First-principles data

Compound  Space group  Method  Remark  Result
quaternary Heusler CoFeVSi  -  GGA-PBEsol  without LO-TO splitting  highest optical phonon frequency at Γ 345 cm⁻¹
Cs6Br2Cl3F  C2/m  r2SCAN + SOC  -  spin-orbit-induced spin splitting in the valence band 0.00 meV; valence-band linear Rashba/Dresselhaus spin-splitting coefficient 0.00 eV Å; magnitude of the conduction-band spin splitting 0.00 meV; spin-splitting strength α in the conduction band 0.00 eV Å